Within r2SCAN, SnNbF6 [C2/m, No. 12] is found to have a mass density of 3.57 g/cm3.
ZrSi2-type HfGe2 (-1.5% biaxial strain in the (001) plane) was studied in PET-MAD-S 1.6 (machine-learned potential), where its minimum optical phonon frequency ω_min at the Γ point (imaginary modes negative) equals 80.01 cm-1.
A random substitutional alloy of Ti3Al0.5Si0.5C2 [P6_3/mmc, No. 194] was studied in r2SCAN, where its mean first-shell distance R for Ti–Al pairs equals 2.80 Å, its mean first-shell distance R for Ti–Si pairs equals 2.78 Å, its ⟨dNN(Al–Al)⟩ equals 3.03 Å, its mean first-shell distance R for Al–Si pairs equals 3.05 Å and its ⟨dNN(Si–Si)⟩ equals 3.18 Å.
Within r2SCAN, Zr5FeBi2 [Pbam, No. 55] is found to have an occupation n_4d per Zr atom of 3.2, a centroid of the occupied Zr 4d PDOS (EF = 0) of -1.92 eV, an occupation n_3d per Fe atom of 6.9, a centroid of the occupied Fe 3d PDOS (EF = 0) of -2.17 eV, an occupation n_6s per Bi atom of 1.6 and a centroid of the occupied Bi 6s PDOS (EF = 0) of -11.94 eV.
Within HSE06, a zirconium substitutional on magnesium in periclase (MgO) is found to have a ZPL (h⁺ capture at q = +1) of 4.89 eV, a relaxation energy for hole capture in charge state +1 of 1.25 eV, an average vibrational quantum for hole capture by a center of charge +1 of 81 meV, a lower bound on the Huang–Rhys factor S for hole capture in charge state +1 of 15.4, a classical hole capture barrier (q = +1) of 2.64 eV and an Eem (radiative h⁺ capture, initial charge +1) of 3.64 eV.
Sr4Pt4Si [P4_2/n, No. 86] was studied in r2SCAN, where its ωp equals 2.57 eV, its rms band velocity at the Fermi level equals 3.79 ×10⁵ m/s, its ρλ equals 30.6 ×10⁻¹⁶ Ω m², its minimum plasma frequency equals 2.51 eV, its maximum Drude plasma frequency equals 2.60 eV and its product of resistivity and electron mean free path along the most favourable axis equals 29.9 ×10⁻¹⁶ Ω m².
Within r²SCAN+rVV10 shifted to the HSE06 gap, ordered Cs1.5Rb0.5TlH3 [P-3m1, No. 164] is found to have a RI (long-wavelength limit) of 2.06, an electronic part of the relative permittivity (εel) of 4.25, an index of refraction at 589 nm of 2.26, a long-wavelength Δn of 0.017, a birefringence at 589 nm of 0.047 and a photon energy at which the direct absorption coefficient reaches 1 μm⁻¹ of 2.53 eV.
Within r²SCAN with HSE06 band edges, a crystalline TaC/a-Al2O3 stack, with 4.5 O/nm² at the interface (remark: a learned potential made the glass; doubtful) is found to have a ΦBp of 2.377 eV.
Fe8Ir [I4/mmm, No. 139] was studied in r2SCAN, where its mass density equals 9.67 g/cm3, its energy relative to the most stable decomposition products equals 6 meV per atom, its E_coh equals 5.02 eV atom⁻¹ and its density of states at the Fermi level equals 0.67 per eV per atom.
Fe7Ti3O15 [R-3, No. 148] was studied in r2SCAN (remark: the magnetic order is undecided), where its magnetization M equals 0.48 μB per atom.
Within r2SCAN, Sc4Zn3Ga [R-3m, No. 166] is found to have an avg. Bader charge (Sc) of 1.43 e, an avg. Bader charge (Zn) of -1.35 e and an avg. Bader charge (Ga) of -1.70 e.
RbVO2(SO4) [P2_12_12_1, No. 19] was studied in r²SCAN + spin-orbit coupling, where its spin-orbit-induced spin splitting in the valence band equals 0.00 meV and its conduction band spin-splitting energy equals 0.00 meV.
Ba2LaCu5S6 [C2/m] was studied in r2SCAN, where its absolute value of the nuclear quadrupole coupling constant of lanthanum equals 16.3 MHz and its La NQR frequency ν_NQR (highest line) equals 3.50 MHz.
Within r²SCAN+rVV10, a random substitutional alloy of MgTeSe (Se fraction 0.622) [F-43m, No. 216] is found to have a mixing energy of 15.1 meV per atom, a symmetric Margules parameter W of 0.128 eV per shared site, a mass density of 3.53 g/cm3 and a departure of the cell volume from Vegard's law (positive if larger) of -0.3 %.
ScAlN2(100) [wurtzite (11-20)] on a Cu2ZnSiS4(110) substrate was studied in r²SCAN+rVV10, where its ideal work of separation equals 1.36 J m-2, its shortest interfacial contact distance equals 1.90 Å and its interfacial dipole energy equals -1.83 eV.
Within rVV10, a sheet of TiCl2 [R3m] (1 layer) is found to have an effective mass of electrons of 1.96 mₑ.
CaNiSb [Pnma, No. 62] was studied in r2SCAN, where its electric field gradient Vzz at Ca equals 0.57 ×10²¹ V/m², its EFG asymmetry parameter η at the Ca site equals 0.39, its absolute value of the nuclear quadrupole coupling constant of calcium equals 0.563 MHz, its Ca NQR frequency ν_NQR (highest line) equals 0.119 MHz, its electric field gradient Vzz at Ni equals 2.48 ×10²¹ V/m² and its EFG asymmetry parameter η at the Ni site equals 0.60.
The (103) surface of Sc2Ti2MoIn [P4/mmm] was studied in PBEsol, where its surface energy γ equals 1.67 J m-2.
Within r²SCAN+U, Sr3BiMn2Ti2O12 [C2/m, No. 12] is found to have a ΘCW of 801 K.
Within r²SCAN+rVV10, non-crystalline silicon aluminum sodium oxide (Si0.64Al0.31Na0.05O1.77) (remark: a learned potential made the glass) is found to have a ρ of 2.454 g/cm3, a Young modulus of 78.7 GPa, a ⟨CN_cation⟩ of 4.11, an average nearest-neighbor bond length of 1.723 Å and a per-atom formation energy of -3.00 eV atom⁻¹.
La4Sb2AsSe [P2/m, No. 10] was studied in r²SCAN+rVV10, where its unscreened Drude plasma energy equals 3.13 eV, its ħω of the lowest plasmon equals 0.91 eV, its width of the transparency window above the plasmon equals 0.24 eV, its opaque-surface solar absorptance α_sol equals 65 %, its visible light transmittance of a 10 nm film equals 46 % and its bandwidth of hyperbolic dispersion equals 0.00 eV.
Ti3Mo2 [R-3m, No. 166] was studied in LDA, where its theoretical E_gap equals 0.00 eV.
ordered HgSn0.5Si0.5As2 [I-4, No. 82] was studied in r²SCAN+rVV10, where its atomic volume equals 25.9 Å3/atom.
Within r2SCAN, FeAu2CrS4 [P-3m1] is found to have a Fe-projected spin moment magnitude from a calculation with spin-orbit coupling of 1.10 Bohr magnetons and a Cr-projected spin moment magnitude from a calculation with spin-orbit coupling of 2.62 Bohr magnetons.
Ba2CuAu2 [C2/m] was studied in r2SCAN, where its average atomic basin volume of barium from Bader analysis equals 28.8 Å³, its average atomic basin volume of copper from Bader analysis equals 21.3 Å³ and its average atomic basin volume of gold from Bader analysis equals 34.4 Å³.
Experiment gives ThO2 (Fm-3m) a cohesive energy of 7.95 eV per atom (cubic, atomization enthalpy at 298 K, thermochemical cycle), a density of 9.86 g/cm³ (298 K) and a formation enthalpy of -292 kcal/mol (fluorite). thorianite (ThO2) was studied in r2SCAN, where its ΔE_hull equals 0.0 meV per atom, its E_coh equals 8.07 eV atom⁻¹, its mass density equals 9.98 g/cm3 and its spin-orbit-corrected formation energy per atom equals -4.192 eV atom⁻¹.
Sc3Zn8Al [R3m] was studied in r2SCAN, where its avg. Bader charge (Sc) equals 1.44 e, its avg. Bader charge (Zn) equals -0.57 e and its avg. Bader charge (Al) equals 0.23 e.
SrCu2Se2 [Fddd, No. 70] was studied in r²SCAN shifted to the HSE06 gap, where its RI (long-wavelength limit) equals 2.78, its electronic part of the relative permittivity (εel) equals 7.71, its index of refraction at 589 nm equals 3.14, its long-wavelength Δn equals 0.176, its birefringence at 589 nm equals 0.358 and its photon energy at which the direct absorption coefficient reaches 1 μm⁻¹ equals 1.70 eV.
Within r²SCAN + spin-orbit coupling, cubic CdTe (remark: The undoped crystal's own electrons and holes change the coefficient by 10 μV/K or more up to 10¹⁸ per cm³ at 900 K, and the second set's often at heavier doping and lower temperature too. Those values hang on the gap, and on giving electrons and holes the same relaxation time. r2SCAN usually makes a gap too narrow. HSE06 gives these bands a gap of 1.28 eV) is found to have a carrier concentration n = p in the undoped material at 600 K of 1.1e+15 per cm³ and a carrier concentration n = p in the undoped material at 900 K of 4.6e+16 per cm³.
Within PET-OMat-S (machine-learned potential), Zn4Hg2S5Se [P3m1, No. 156] (remark: without LO-TO splitting) is found to have an ω_max(Γ) of 322 cm-1.
Within r²SCAN+rVV10, C7H6O2 [P2_1/c, No. 14] is found to have a formation energy from the elements of -0.26 eV atom⁻¹.
Mn6N [P-31m] was studied in rev-vdW-DF2+SOC, where its near-Fermi-level density of states (DOS, window half-width ≈ 0.2 eV) equals 1.082 states/eV per atom.